When AgMnAuO4 [Imma] is calculated with r2SCAN+U, the maximum spin moment within an atomic sphere is 2.58 Bohr magnetons, the average spin splitting within 1 eV below the valence band maximum is 0.045 eV and the avg. spin splitting (CBM to CBM + 1 eV) is 0.052 eV.
We ran r2SCAN+rVV10 on Cs2ReI5Br [No. 107] and found that its maximum spin moment within an atomic sphere is 1.97 Bohr magnetons.